Simulation summary

When MgCr$_4$S$_8$ (R3m) is calculated with r²SCAN, the Cr 3d projected DOS at the Fermi level (states/eV per Cr atom) is 0.26 and the S 3p projected DOS at the Fermi level (states/eV per S atom) is 0.24.
When Gd$_2$Sc$_2$Si$_2$C (I4/mmm) is calculated with r²SCAN, the plasma energy ħω_p is 1.20 eV, the root mean square (RMS) electron velocity on the Fermi surface is 4.06 ×10⁵ m/s, the ρ·λ is 152 ×10⁻¹⁶ Ω m², the minimum plasma frequency is 1.01 eV, the ω$_p$,max is 1.50 eV and the best-axis ρλ is 110 ×10⁻¹⁶ Ω m².
We ran r²SCAN on Mg$_4$NiGa (I4/mcm) and found that its average Bader volume per Mg atom is 9.1 Å3, its average Bader volume per Ni atom is 37.7 Å3 and its average Bader volume per Ga atom is 37.9 Å3.
Experiment gives SrF2 (Fm-3m) a formation enthalpy of -1217.1 kJ/mol (298 K). We ran r²SCAN on cubic strontium fluoride (without spin polarization) and found that its E$_f$ is -4.24 eV atom⁻¹.